DFT results

yttrium palladium aluminum silicide (Y2PdAl6Si4) (space group R-3m) by r2SCAN (remark: metallic, and in good metals electrons carry most of the heat) => bulk/shear modulus ratio 1.73, longitudinal elastic wave velocity (vl) 6.59 km s⁻¹, transverse wave speed cT 3.76 km s⁻¹, average sound speed v_avg 4.18 km s⁻¹, Debye temperature 463 K, minimum lattice contribution to the thermal conductivity 1.1 W/m-K
calcium tin nitride (Ca7Sn3N2) (space group Cmmm) by r2SCAN (remark: metallic, and in good metals electrons carry most of the heat) => bulk/shear modulus ratio 1.23, longitudinal elastic wave velocity (vl) 5.29 km s⁻¹, transverse wave speed cT 3.30 km s⁻¹, average sound speed v_avg 3.64 km s⁻¹, Debye temperature 375 K, minimum lattice contribution to the thermal conductivity 0.79 W/m-K
sodium iron oxide (Na4FeO4) (space group P-1) by r²SCAN+U => bulk/shear modulus ratio 1.92, longitudinal elastic wave velocity (vl) 5.77 km s⁻¹, transverse wave speed cT 3.20 km s⁻¹, average sound speed v_avg 3.56 km s⁻¹, Debye temperature 448 K, minimum lattice contribution to the thermal conductivity 1.2 W/m-K
intermetallic Y3Au4In2 (space group Amm2) by r2SCAN (remark: metallic, and in good metals electrons carry most of the heat) => bulk/shear modulus ratio 2.56, longitudinal elastic wave velocity (vl) 3.69 km s⁻¹, transverse wave speed cT 1.87 km s⁻¹, average sound speed v_avg 2.10 km s⁻¹, Debye temperature 222 K, minimum lattice contribution to the thermal conductivity 0.52 W/m-K